With r2SCAN+U, we obtain for Fe3(P2O7)2 (space group #1) a magnetic polarization J of 0.17 T. With DFT (r2SCAN), we obtain for intermetallic La2Ni7Al3 (space group #10) a mean atomic volume of 15 Å^3/atom. Calculations on La5Ga2Bi (space group I4/mcm) with DFT (r2SCAN) yield a net magnetic moment μ of 0.1 μB per atom. Calculations on rubidium magnesium uranium telluride (Rb2MgUTe4) (space group #10) with r2SCAN+rVV10 yield an EFG Vzz (Mg) of 0.52 ×10²¹ V/m², an EFG asymmetry parameter η at the Mg site of 0.43, an absolute value of eQV_zz/h at the magnesium nucleus of 2.51 MHz and a maximum magnesium nuclear quadrupole resonance (NQR) frequency of 0.729 MHz. With r2SCAN+SOC, we obtain for barium gallium telluride (BaGa2Te4) (space group #66) (remark: The undoped crystal's own electrons and holes change the coefficient by 10 μV/K or more up to 10¹⁸ per cm³ at 600 K and up to 10¹⁹ at 900 K, and the second set's often at heavier doping and lower temperature too. Those values, of which some even have their sign reversed, hang on the gap, and on giving electrons and holes the same relaxation time. r2SCAN usually makes a gap too narrow. HSE06 gives these bands a gap of 0.95 eV) a relaxation-time-normalized electrical conductivity of the undoped crystal parallel to the c axis at 300 K of 1e-05 ×10¹⁸ per Ω m s, a relaxation-time-normalized electrical conductivity of the undoped crystal parallel to the c axis at 600 K of 0.011 ×10¹⁸ per Ω m s and a relaxation-time-normalized electrical conductivity of the undoped crystal parallel to the c axis at 900 K of 0.15 ×10¹⁸ per Ω m s. With PET-OMat-S (machine-learned potential), we obtain for Ga8N5P3 (space group P3m1) an isotropic shear modulus μ (Hill approximation) of 63.55 GPa, an E_Hill of 159.8 GPa, a second-order elastic constant C11 of 185.5 GPa, a second-order elastic constant C12 of 59.82 GPa, a second-order elastic constant C13 of 65.14 GPa and a second-order elastic constant C33 of 242.8 GPa. Calculations on intermetallic In15SnBi4 (space group #123) with r2SCAN+rVV10 yield a nearest-neighbour spacing d(In–In) of 3.26 Å, a first-neighbor distance r(In–Sn) of 3.26 Å and a first-neighbor distance r(In–Bi) of 3.30 Å. Calculations on intermetallic WPd6Al (space group #123) with DFT (r2SCAN) yield a W 5d contribution to N(EF) in states per eV per W atom of 1.96, a Pd 4d contribution to N(EF) in states per eV per Pd atom of 0.25 and an Al 3p contribution to N(EF) in states per eV per Al atom of 0.45. Calculations on zirconium tin phosphide (Zr5Sn3P) (space group #193) with DFT (r2SCAN) yield a bare intraband plasma frequency ħω_p of 2.74 eV, an unscreened plasma energy (minimum over polarisation directions) of 2.36 eV, a first (lowest) plasmon energy of 17.28 eV, a solar absorptivity of the opaque material of 48 %, a luminous transmittance T_lum for a 10 nm thin film of 23 % and a spectral extent of optical hyperbolicity of 0.00 eV. With r2SCAN+rVV10, we obtain for WMoSe2S2 (space group #156) an average self-force constant of W of 405 N/m, an average self-force constant of Mo of 384 N/m, an average self-force constant of Se of 208 N/m and an average self-force constant of S of 206 N/m. With r2SCAN+U, we obtain for yttrium orthochromite (YCrO3) (space group #15) a convex hull distance ΔE_hull of 53 meV atom⁻¹ and a density of 5.69 g/cm^3. In experiments on YCrO3 (Pnma), the density is 5780 kg/m³. Calculations on intermetallic CaPdAuZn (space group #160) with DFT (r2SCAN) yield a mean atomic volume of 20 Å^3/atom.